First-principles data

formula & symmetry & system & theory & lattice thermal conductivity along c at 300 K by the Boltzmann equation in r2SCAN [W/(m K)] \\
\hline
Ba$_3$Al$_4$O$_9$ & P$\bar{1}$ & temperature: 300 & r2SCAN & 2.93 \\
GaAl$_4$As$_5$ & P3m1 & temperature: 300, grain: 1000 & r²SCAN+rVV10 & 29.22 \\
AgAuAs$_2$Te$_2$ & Cc & temperature: 300 & r²SCAN+rVV10 & 1.97 \\